Simulation summary

Crystal  Space group  Theory  Remark  Result
Al$_{2}$CuNiPt$_{2}$  R3m  PBEsol  -  unit cell volume (hexagonal axes) 287.4 Å³; number of atoms in the cell 18
Bi$_{3}$Cu$_{3}$ThLaBaSb  Cc  r2SCAN+rVV10  -  unit cell volume (40 atoms) 1021 Å³
InCuAuZr  F-43m  HSE06  -  unit cell volume (16 atoms) 288.9 Å³
copper (Cu)  -  r2SCAN  -  unit cell volume (4 atoms) 45.88 Å³; volume per atom 11.47 Å³
Cd$_{2}$SrAs$_{2}$  Pnma  r2SCAN+rVV10  -  unit cell volume 512.8 Å³; number of formula units Z 4; volume per atom 25.64 Å³
AuIrF$_{6}$  R-3  LDA  doubtful  unit cell volume (hexagonal axes, Z = 3) 302.3 Å³
BeSiSb$_{2}$  Fdd2  SevenNet-l3i5 (machine-learned potential)  -  unit cell volume 788.0 Å³; number of atoms in the cell 32; volume per atom 24.63 Å³
Sc$_{3}$SbTe$_{2}$  C2/c  SevenNet-l3i5 (machine-learned potential)  -  unit cell volume (Z = 4) 611.6 Å³
Bi$_{2}$PbRa$_{2}$  Immm  r2SCAN+rVV10  -  unit cell volume (10 atoms) 408.4 Å³
L12 Co$_{3}$Ta  Pm-3m  SevenNet-0 (machine-learned potential)  -  unit cell volume (4 atoms) 48.27 Å³
Nb2VC2  P4/mbm  r2SCAN  -  unit cell volume 111.5 Å³; number of formula units Z 2; volume per atom 11.15 Å³
Zn$_{4}$KSbP$_{2}$  R-3m  PBE  -  unit cell volume (hexagonal axes, Z = 3) 545.5 Å³